Computed values

| compound | space group | functional | unit cell volume [Å³] | number of formula units Z | volume per atom [Å³] |
|---|---|---|---|---|---|
| Sr4PbTe5 | No. 87 | MACE-MPA-0 (machine-learned potential) | 747.5 | 2 | 37.38 |